First-principles data

[MACE-MPA-0 (machine-learned potential)] Ga3AlP2Sb2 (space group Amm2): unit cell volume (16 atoms) = 398.5 Å³, volume per atom = 24.90 Å³
[DFT (r2SCAN)] Zr2RuCo3 (space group R-3m) (remark: doubtful: the cells may be in different spin or electronic states, so their differences needn't come from the stated change): cell volume V (hexagonal axes) = 254.3 Å³, number of atoms in the cell = 18
[DFT-PBEsol] Pd2Au3 (space group C2/m): cell volume (10 atoms) = 161.7 Å³
[PET-MAD-S 1.6 (machine-learned potential)] LaScRh (space group P4/nmm) (remark: doubtful: it relaxed to a cell whose proportions differ from the given one's by over 8%): conventional cell volume (6 atoms) = 141.6 Å³
[TM] lacunar spinel Nb4GaS8: unit-cell volume (Z = 4) = 990.2 Å³
[r2SCAN+rVV10] CsY2InSe4 (space group P-6m2): volume of the conventional unit cell = 239.4 Å³, number of formula units Z = 1, volume per atom = 29.93 Å³
[hybrid DFT (HSE06)] Fe2CoGe (space group P4/mmm) (remark: doubtful): volume of the unit cell (4 atoms) = 51.46 Å³, volume per atom = 12.86 Å³
[r2SCAN+rVV10] Ba2Ca2Sb2Te (space group P212121): unit cell volume = 1008 Å³, number of atoms in the cell = 28
[DFT-PBEsol] Cu2Sc2SO3 (space group Cm): volume of the conventional unit cell = 210.7 Å³, number of formula units Z = 2
[LAK] K3YF6 (space group P21/c): cell volume V = 362.4 Å³, number of formula units Z = 2
[WC] B19 MoRh (space group Pmma): unit cell volume (Z = 2) = 57.69 Å³, volume per atom = 14.42 Å³
[DFT-PBEsol] FeMn2Ni (space group P2/m) (remark: doubtful): unit cell volume (Z = 1) = 42.46 Å³
[MACE-MPA-0 (machine-learned potential)] Ta5NbN3 (space group Cm): conventional cell volume (Z = 2) = 244.9 Å³
[r2SCAN+rVV10] ScNi (space group Pm-3m): volume of the conventional unit cell (2 atoms) = 30.84 Å³
[GFN1-xTB (tight binding)] Nb10V (space group C2/m): cell volume = 397.6 Å³, number of formula units Z = 2
[DFT-PBE] TlIn (space group R-3m): unit cell volume (hexagonal axes, Z = 3) = 173.4 Å³, volume per atom = 28.89 Å³
[DFT-PBEsol] Pb3HgSeTe3 (space group R3m): unit-cell volume (hexagonal axes) = 967.4 Å³, number of atoms in the cell = 24
[DFT-PBEsol] Cu2ClBr (space group Amm2): cell volume = 136.7 Å³, number of atoms in the cell = 8
[r2SCAN+U] Tl2Cu2NiF6 (space group C2/m): unit cell volume = 328.0 Å³, number of formula units Z = 2
[r2SCAN+rVV10] IrSBr5 (space group P-1): unit cell volume (14 atoms) = 390.2 Å³
[DFT-PBEsol] Ca2Sc3InO8 (space group Cm): volume of the conventional unit cell = 332.9 Å³, number of atoms in the cell = 28
[rVV10] Sn2ZnO2Cl2 (space group C2/m): cell volume V = 277.9 Å³, number of formula units Z = 2, volume per atom = 19.85 Å³
[DFT (r2SCAN)] MgZnGa2Al2O8 (space group Imm2): conventional cell volume = 277.4 Å³, number of formula units Z = 2
[DFT-PBEsol] In5P2As2Sb (space group Cm): conventional cell volume = 563.2 Å³, number of formula units Z = 2